First-principles data

Formula; Space group; System; Method; Result
La3Cu3Sb4; I-43d; at 300 K; r²SCAN; "force from third-order IFCs as % of that from second-order IFCs at classical thermal displacements 16; tunnelling contribution as a percentage of thermal conductivity 11"
Y3SbO7; P-1; at 600 K; r²SCAN; "force from third-order IFCs as % of that from second-order IFCs at classical thermal displacements 19; percentage share of four-phonon interactions in the scattering of heat-conducting phonons 17; tunnelling contribution as a percentage of thermal conductivity 31"
RbLiSe; P4/nmm; at 300 K; r²SCAN+rVV10; "force from third-order IFCs as % of that from second-order IFCs at classical thermal displacements 22; percentage share of four-phonon interactions in the scattering of heat-conducting phonons 13; tunnelling contribution as a percentage of thermal conductivity 4"
CaMgSiO4 olivine; -; at 600 K; r²SCAN; "force from third-order IFCs as % of that from second-order IFCs at classical thermal displacements 20; percentage share of four-phonon interactions in the scattering of heat-conducting phonons 10; tunnelling contribution as a percentage of thermal conductivity 18"
Cd2SnSiAs4; I-4; at 600 K; r²SCAN+rVV10; "force from third-order IFCs as % of that from second-order IFCs at classical thermal displacements 25; percentage share of four-phonon interactions in the scattering of heat-conducting phonons 25; tunnelling contribution as a percentage of thermal conductivity 4"
α-WB; I41/amd; at 300 K; r²SCAN; "force from third-order IFCs as % of that from second-order IFCs at classical thermal displacements 11; percentage share of four-phonon interactions in the scattering of heat-conducting phonons 3; tunnelling contribution as a percentage of thermal conductivity 1"
monoclinic La2SiO5; -; at 600 K; r²SCAN; "force from third-order IFCs as % of that from second-order IFCs at classical thermal displacements 20; percentage share of four-phonon interactions in the scattering of heat-conducting phonons 10; tunnelling contribution as a percentage of thermal conductivity 34"
InSbSe4; P2/m; at 600 K; r²SCAN+rVV10; "force from third-order IFCs as % of that from second-order IFCs at classical thermal displacements 26; percentage share of four-phonon interactions in the scattering of heat-conducting phonons 10; tunnelling contribution as a percentage of thermal conductivity 7"
ZnS2O6F2; P-3; at 300 K; r²SCAN+rVV10; force from third-order IFCs as % of that from second-order IFCs at classical thermal displacements 13
Li3VO4; Pmn21; at 600 K; r²SCAN; "force from third-order IFCs as % of that from second-order IFCs at classical thermal displacements 25; tunnelling contribution as a percentage of thermal conductivity 9"
Mg3FeSi2O8; Pmc21; at 600 K; r²SCAN+U; "force from third-order IFCs as % of that from second-order IFCs at classical thermal displacements 20; percentage share of four-phonon interactions in the scattering of heat-conducting phonons 10; tunnelling contribution as a percentage of thermal conductivity 20"
KMnAs; P4/nmm; at 300 K; r²SCAN+rVV10; "force from third-order IFCs as % of that from second-order IFCs at classical thermal displacements 22; percentage share of four-phonon interactions in the scattering of heat-conducting phonons 9; tunnelling contribution as a percentage of thermal conductivity 1"
FeScIn2O6; R3; at 600 K; r²SCAN+U; "force from third-order IFCs as % of that from second-order IFCs at classical thermal displacements 22; percentage share of four-phonon interactions in the scattering of heat-conducting phonons 8; tunnelling contribution as a percentage of thermal conductivity 11"
Ni2ScTaO6; R3; at 600 K; r²SCAN+U; "force from third-order IFCs as % of that from second-order IFCs at classical thermal displacements 22; percentage share of four-phonon interactions in the scattering of heat-conducting phonons 7; tunnelling contribution as a percentage of thermal conductivity 12"
FeTi4(PO4)6; P-1; at 600 K; r²SCAN+U; "force from third-order IFCs as % of that from second-order IFCs at classical thermal displacements 18; percentage share of four-phonon interactions in the scattering of heat-conducting phonons 27; tunnelling contribution as a percentage of thermal conductivity 60"
CaScGaS4; Imma; at 600 K; r²SCAN; "force from third-order IFCs as % of that from second-order IFCs at classical thermal displacements 28; percentage share of four-phonon interactions in the scattering of heat-conducting phonons 10; tunnelling contribution as a percentage of thermal conductivity 12"